Computed values

Formula, Space group, Theory, Result
La3Ag2Ga, P4/mmm, r²SCAN, Bader partial charge averaged over La sites 1.26 e; Bader partial charge averaged over Ag sites -1.24 e; Bader partial charge averaged over Ga sites -1.31 e
matlockite-type CeOBr, -, r2SCAN+rVV10, Bader partial charge averaged over Ce sites 2.07 e; Bader partial charge averaged over O sites -1.33 e; Bader partial charge averaged over Br sites -0.74 e
Ni9AlAs2, P4/mmm, r²SCAN, Bader partial charge averaged over Ni sites -0.19 e; Bader partial charge averaged over Al sites 2.02 e; Bader partial charge averaged over As sites -0.14 e
Yb2O2S, P-3m1, r²SCAN, Bader partial charge averaged over Yb sites 2.07 e; Bader partial charge averaged over O sites -1.39 e; Bader partial charge averaged over S sites -1.36 e